Computed values

1. hafnium silicate (I4_1/amd), pair made of Y incorporated on the Hf sublattice and Ti incorporated on the Hf sublattice: DFT-HSE06 (remark: shallow levels aren't counted) q_max (most positive stable charge) 1 e, lower limit of the stable charge-state range -3 e
2. In3Pt3Sr (P6_3/m): DFT-r2SCAN bare plasma frequency ωpl 3.12 eV, root-mean-square Fermi velocity 5.70 ×10⁵ m/s, product of electrical resistivity ρ and carrier mean free path λ 32.5 ×10⁻¹⁶ Ω m², minimum plasma energy ħω_p 2.04 eV, highest plasma frequency ωp in any direction 4.57 eV, ρλ product along the best axis 16.5 ×10⁻¹⁶ Ω m²